PET-MAD-S 1.6 (machine-learned potential) run on Ga7P2As3Sb2 (R3m) finished: frequency of the lowest Γ-point optical mode (negative values denote imaginary frequencies) = 33.58 1/cm
HSE06 run on cubic MnAu2Ga (Fm-3m, #225), +2.4% uniaxial strain along [110], other dimensions held finished: frequency of the lowest Γ-point optical mode (negative values denote imaginary frequencies) = 63.18 1/cm
GFN1-xTB (tight binding) run on trigonal ordered InP0.5As0.25Sb0.25 (P3m1, #156), -3% biaxial strain in the (0001) plane finished: frequency of the lowest Γ-point optical mode (negative values denote imaginary frequencies) = -25.68 1/cm
r2SCAN run on In4N3Sb (Pmm2) finished: frequency of the lowest Γ-point optical mode (negative values denote imaginary frequencies) = 56.09 1/cm
PBEsol run on orthorhombic ordered Ba0.75Ca0.25Se (Cmmm, #65) finished: frequency of the lowest Γ-point optical mode (negative values denote imaginary frequencies) = 53.58 1/cm, mean phonon thermal conductivity κ_ph at a temperature of 300 K = 3.074 W m-1 K-1, mean phonon thermal conductivity κ_ph at 300 K, excluding phonon-isotope scattering = 3.102 W m-1 K-1, mean high-frequency relative permittivity = 5.649, directionally averaged long-wavelength refractive index = 2.377
PBEsol run on monoclinic Ca2N2F (C2/c, #15), -1% biaxial strain in the (001) plane finished: frequency of the lowest Γ-point optical mode (negative values denote imaginary frequencies) = 140.6 1/cm
PET-OMAD-S (machine-learned potential) run on orthorhombic MgZr3N (Pmmm, #47), -2.4% biaxial strain in the (100) plane finished: frequency of the lowest Γ-point optical mode (negative values denote imaginary frequencies) = 140.3 1/cm
PET-OMAD-S (machine-learned potential) run on YAg2Pb2 (I4/mmm) finished: frequency of the lowest Γ-point optical mode (negative values denote imaginary frequencies) = 30.15 1/cm